{"formula": "V2(SO4)3", "sg": "C2/c", "xc": "r2SCAN+U", "11 component of the elastic stiffness tensor in Voigt notation [GPa]": 132, "12 component of the elastic stiffness tensor in Voigt notation [GPa]": 26.9, "13 component of the elastic stiffness tensor in Voigt notation [GPa]": 68.1, "22 component of the elastic stiffness tensor in Voigt notation [GPa]": 108, "23 component of the elastic stiffness tensor in Voigt notation [GPa]": 79.2, "33 component of the elastic stiffness tensor in Voigt notation [GPa]": 159}
{"formula": "potassium tetrasulfide", "sg": "I-42d", "xc": "r2SCAN+rVV10", "hull distance [meV atom⁻¹]": 9, "E_coh [eV atom⁻¹]": 3.18, "theoretical density [g cm⁻³]": 2.06}
{"formula": "AgInSiSe4(110) slab", "sg": "I-4", "case": "outermost layer a half-occupied layer of Se, subsurface Se and AgSi, from the bulk band edges", "xc": "HSE", "surface ionisation energy [eV]": 7.12}
{"formula": "Zn3AsI3", "sg": "Pm", "xc": "r2SCAN+rVV10", "me*[010] [m_0]": 0.16, "electron effective mass in a direction tilted 3 degrees from the perpendicular to the ab plane [m_0]": 0.17, "electron effective mass in a direction tilted 3 degrees from the a axis [m_0]": 0.23}
{"formula": "HfZr3Sn2C2", "sg": "P3m1", "xc": "HSE", "calculated energy band gap [eV]": 0.00}
{"formula": "ScInS2", "sg": "R-3m", "xc": "r²SCAN", "lowest zone-center optical phonon frequency (negative if imaginary) [cm⁻¹]": 40.95}
{"formula": "Y2Ni2Ga", "sg": "Immm", "xc": "r²SCAN", "percentage change in lattice constant a for a volume change of 1%": 0.23, "percentage b-axis strain at 1% volumetric strain": 0.35, "Δc/c (%) per 1% ΔV/V": 0.42}
{"formula": "glassy Sn0.68In0.21Zn0.11O1.78", "xc": "r2SCAN with HSE06's shift", "remark": "a learned potential made the glass", "refractive index at 633 nm": 2.106}